{"compound": "NiFe2Se4", "space_group": "Cm", "method": "r²SCAN", "V_zz(Ni) [×10²¹ V/m²]": 0.87, "asymmetry parameter η of the Ni EFG tensor": 0.29, "magnitude of the Ni quadrupole coupling constant [MHz]": 3.41, "highest-frequency Ni NQR line [MHz]": 1.73}
{"compound": "rhombohedral Ga1 O4 Sc1 Zn1", "space_group": "R3m", "method": "r²SCAN", "electronic part of the relative permittivity (ε_el)": 4.04, "frequency of the lowest Γ-point optical mode [cm-1]": 105, "highest zone-centre vibrational frequency including the LO shift [cm-1]": 696}
{"compound": "Bi5Nb3O15", "space_group": "Pnc2", "system": "O vacancy, site 4c at 0.48 0.25 0.36", "method": "HSE06", "remark": "further charges may be stable; The perfect crystal gains by a distortion that a defect or a carrier set off in another calculation, so it is probably unstable at 0 K, and these numbers are for the undistorted form", "E(+2/+1) - E_VBM [eV]": 2.54, "E_CBM - E(+2/+1) [eV]": 0.01, "E(+1/0) - E_VBM [eV]": 2.56, "E_CBM - E(+1/0) [eV]": 0.00}
{"compound": "tetragonal Br7 Cs2 Mg2 Rb1", "space_group": "I4/mmm", "method": "r2SCAN+rVV10", "m_e* [m_0]": 0.44}
{"compound": "tetragonal Rh2 Sn1 Y3", "space_group": "P4/mmm", "system": "(110)-oriented surface, t_film = 9.5 Å", "method": "PET-OMAD-S (machine-learned potential)", "surface energy [J m⁻²]": 1.03}
{"compound": "cubic Mg4 N12 P6 Se1", "space_group": "I-43m", "method": "r²SCAN", "m_e* [m_0]": 0.48}
{"compound": "triclinic Au3 In2 Ni2 Pd2", "space_group": "P1", "system": "Cm ordered phase", "method": "r²SCAN", "lattice parameter a [angstrom]": 4.059, "cell length b [angstrom]": 4.744, "unit-cell parameter c [angstrom]": 8.457, "density [g/cm^3]": 13.37, "⟨d_NN⟩ [angstrom]": 2.745}
{"compound": "orthorhombic Mo1 Nb1 Ta1 Ti1", "space_group": "Imm2", "method": "r²SCAN", "C_abs/V of a small sphere in water (400–700 nm) [μm²/μm³]": 13, "C_abs/V of a small sphere in water (700–1350 nm) [μm²/μm³]": 4.0}
{"compound": "NiSiF6", "space_group": "R-3", "method": "r2SCAN+U", "site-projected magnetic moment of Ni [μ_B]": 1.78}
{"compound": "tetragonal Ce3 N6 W2", "space_group": "I4/mmm", "method": "r²SCAN", "number of electrons in occupied 2p states per N atom": 4.0, "normalized first moment of the occupied N 2p projected density of states about E_F [eV]": -4.51}
{"compound": "BaAgBi3", "space_group": "Pmn21", "method": "r2SCAN+rVV10", "calculated band-gap energy [eV]": 0.00}
{"compound": "a-SnO2-ZnO-In2O3-MgO (30.5 mol% ZnO, 24.9 mol% MgO and 13 mol% In2O3, balance SnO2)", "method": "r²SCAN", "remark": "a learned potential made the glass", "static dielectric constant": 14.517}
{"compound": "Ti2Rh3Cu", "space_group": "P-3m1", "system": "(10-10) surface, 11.1 Å film", "method": "HSE06", "calculated band-gap energy [eV]": 0.00}
{"compound": "orthorhombic Ca7 Cd3 N2", "space_group": "Cmmm", "method": "r²SCAN", "V_zz(N) [×10²¹ V/m²]": 0.10, "asymmetry parameter η of the N EFG tensor": 0.88, "magnitude of the N quadrupole coupling constant [MHz]": 0.051, "highest-frequency N NQR line [MHz]": 0.050}
{"compound": "tetragonal dicopper sulfide", "system": "V_S, in the growth regime where the defect forms most readily", "method": "r2SCAN with HSE06 band edges", "formation energy in the 0 charge state with the Fermi level at the valence band maximum [eV]": 1.23, "formation energy in the -1 charge state with the Fermi level at the valence band maximum [eV]": 2.85, "formation energy in the -2 charge state with the Fermi level at the valence band maximum [eV]": 4.76}
{"compound": "tetragonal ordered Al0.25In0.75Te", "space_group": "I422", "method": "GGA-PBEsol", "remark": "doubtful: the cell and its end members may not have kept one structure", "enthalpy of mixing ΔH_mix from the I4/mcm end members InTe and AlTe [meV/atom]": 83.44}
{"compound": "rhombohedral Gd6 O12 Se1", "space_group": "R-3", "method": "r²SCAN", "m_e* [m_0]": 1.10}
{"compound": "monoclinic Bi1 Pd1", "space_group": "P21/c", "method": "r²SCAN", "elastic shear modulus [GPa]": 24.9, "Young's modulus E [GPa]": 68.9, "transverse contraction ratio": 0.38, "density [g/cm^3]": 12.2, "bulk modulus −V(∂P/∂V) [GPa]": 98.0, "universal anisotropy": 0.44, "measured": "Bi1 Pd1 (sobolevskite, P63/mmc): density = 11.88 g/cm³ (X-ray density)"}
{"compound": "tetragonal As5 H1 Sr8", "space_group": "I-4", "method": "r2SCAN+rVV10", "hull distance [meV/atom]": 44, "crystal binding energy relative to isolated atoms [eV per atom]": 3.64, "density [g/cm^3]": 4.33}
{"compound": "hexagonal Cs2S2O6 (caesium dithionate)", "space_group": "P63mc", "method": "r²SCAN", "Cs-projected ⟨ω_ph⟩ [cm-1]": 56, "S-projected ⟨ω_ph⟩ [cm-1]": 633, "O-projected ⟨ω_ph⟩ [cm-1]": 466}
{"compound": "cubic Ca1 Cu7 O12", "space_group": "Im-3", "method": "r²SCAN", "density [g/cm^3]": 5.99, "formation energy with respect to competing phases [meV/atom]": 59, "crystal binding energy relative to isolated atoms [eV per atom]": 4.03, "density of states at the Fermi energy [per eV per atom]": 0.41}
{"compound": "Bi2 Ga2 Sb2 Te9", "system": "Sn_Sb in a sheet, 1 in every 4 substituted", "method": "LDA", "WF [eV]": 5.07}
{"compound": "BaPt4Si12", "space_group": "Im-3", "method": "r²SCAN", "ΔH_f [eV per atom]": -0.39}
{"compound": "diamond cubic elemental silicon", "space_group": "Fd-3m", "system": "nearest-neighbor Al_Si–Se_Si pair", "method": "r²SCAN", "minimum energy found with respect to the nearest pair for charge +1 and defect–defect distance 3.85 Å [eV]": 0.85, "minimum energy found with respect to the nearest pair for charge +1 and defect–defect distance 4.52 Å [eV]": 0.94, "minimum energy found with respect to the nearest pair for charge +1 and defect–defect distance 5.45 Å [eV]": 1.02}